| formula | symmetry | theory | result |
|---|---|---|---|
| In3Al2GaP6 | C2/m | DFT-r2SCAN | unit cell volume 444.3 Å³; number of formula units Z 2 |
| Zn2GeSiN4 | I-42m | optB86b-vdW | unit cell volume 174.0 Å³; number of formula units Z 2 |
| SrAuAl4Ge2 | R-3m | DFT-r2SCAN | volume of the unit cell (hexagonal axes) 509.0 Å³; number of atoms in the cell 24; volume per atom 21.21 Å³ |
| FeCo6Pt7 | C2/m | PET-OMat-S (machine-learned potential) | cell volume V (Z = 2) 379.3 Å³ |
| CsKPbCl4 | I4mm | r2SCAN+rVV10 | volume of the unit cell (Z = 2) 512.7 Å³ |
| TlPaO4 | P4/nbm | DFT-PBEsol | cell volume 157.8 Å³; number of formula units Z 2; volume per atom 13.15 Å³ |
| MgCdIn2 | P4/mmm | r2SCAN+rVV10 | volume of the conventional unit cell 90.76 Å³; number of formula units Z 1 |
| ScNbO4 | I-4m2 | MACE-MPA-0 (machine-learned potential) | cell volume V 164.3 Å³; number of formula units Z 2 |
| ordered Sc0.8Ga0.2N | C2/m | DFT-PBE | cell volume (20 atoms) 224.6 Å³ |
| CrB-type vanadium monoboride | Cmcm | DFT-r2SCAN | unit cell volume (8 atoms) 71.76 Å³ |
| Nb5V | Cmmm | DFT-HSE06 | unit cell volume (12 atoms) 205.3 Å³ |
| LuTlS2 | R-3m | DFT (LDA) | unit cell volume (hexagonal axes) 276.8 Å³; number of atoms in the cell 12 |
| Cu5O2(PO4)2 | P-1 | DFT-r2SCAN | cell volume V 193.6 Å³; number of formula units Z 1 |
| SrNdCuSe3 | Cmcm | r2SCAN+rVV10 | cell volume V (24 atoms) 607.0 Å³; volume per atom 25.29 Å³ |
| Sr3LaCr2O8 | Amm2 | r2SCAN+U | unit cell volume (Z = 2) 366.0 Å³; volume per atom 13.07 Å³ |
| ordered Ge0.5Si0.5O2 | C2 | DFT-PBEsol | unit cell volume (24 atoms) 380.1 Å³ |
| InGa4As4Sb | Cm | DFT-HSE06 | unit-cell volume 502.7 Å³; number of formula units Z 2 |
| AuZrF6 | P-1 | r2SCAN+rVV10 | volume of the unit cell 118.3 Å³; number of atoms in the cell 8 |
| Bi2O2Te (bismuth oxytelluride) | I4/mmm | PET-OMat-S (machine-learned potential) | unit cell volume 207.7 Å³; number of formula units Z 2 |
| Sc2SnO5 | Cmcm | rigid-ion Morse (force field) | unit cell volume (32 atoms) 427.9 Å³; volume per atom 13.37 Å³ |
| Bi2Te2Se | P2_1/m | DFT-r2SCAN | unit cell volume 341.2 Å³; number of formula units Z 2 |
| TiMo2NbC4 | Pmm2 | MACE-MPA-0 (machine-learned potential) | cell volume V (8 atoms) 84.52 Å³ |
| ZrAgGe2 | P4/nmm | DFT (LDA) | volume of the conventional unit cell 137.7 Å³; number of formula units Z 2 |
| MgCrF6 | R-3 | DFT-HSE06 | volume of the unit cell (hexagonal axes, Z = 3) 309.4 Å³ |